trigonal InSc<sub>2</sub>N<sub>3</sub> (P3m1)
functional: DFT (PBEsol)
remark: without LO-TO splitting
highest phonon wavenumber at q = 0 (without LO–TO splitting): 632 cm⁻¹

cubic VRuSi (F-43m)
functional: DFT-LDA
remark: without LO-TO splitting
highest phonon wavenumber at q = 0 (without LO–TO splitting): 298 cm⁻¹